First-principles data

Task: estimate the RPBE result for the (010) surface of Mo2BC (Cmcm).
Answer: energy of carbon adsorption with the revised Perdew–Burke–Ernzerhof (RPBE) functional 2.80 eV

Q: What does r2SCAN meta-GGA give for Au2InBi (Pmmn)?
A: The imaginary part of the interband dielectric function at 0.5 eV is 102, the imaginary part of the interband dielectric function at 0.75 eV is 90, the imaginary part of the interband dielectric function at 1 eV is 57, the imaginary part of the interband dielectric function at 1.25 eV is 47, the imaginary part of the interband dielectric function at 1.5 eV is 38 and the imaginary part of the interband dielectric function at 2 eV is 18.

Q: What does r²SCAN with spin–orbit coupling give for CoIrPtRh (P4mm, #99)?
A: The magnetocrystalline anisotropy constant is 6.55 MJ/m³ and the magneto-crystalline anisotropy energy E_MCA is 2.2 meV per magnetic atom.

Q: What does r²SCAN+rVV10 give for BF2 (P42/mnm)?
A: The power reflection coefficient at 589 nm is 6.413 %, the refractive index at a wavelength of 589 nm is 0.612, the optical constant k at λ = 589 nm is 0.131, the refractive index at a wavelength of 193 nm is 1.171 and the optical constant k at λ = 193 nm is 0.159.